Computed values

| Compound | Symmetry | Case | Method | Remark | Result |
|---|---|---|---|---|---|
| BeMg4Se5 | I-4, tetragonal | - | PBEsol+D3(BJ) | - | volume 23 Å³/atom |
| V3Rh7 | C2/m | (100) surface, 13.3 Å film | r²SCAN+rVV10 | - | work function 4.3 eV |
| SnS2 | - | sheet, -2.4% biaxial strain in its plane | PET-OMAD-S (machine-learned potential) | without LO-TO splitting | highest zone-center phonon frequency 368 cm-1 |
| Y3ZnGe2 | Pnma | - | r2SCAN meta-GGA | - | cohesive energy 4.42 eV/atom; density 5.69 g/cm³ |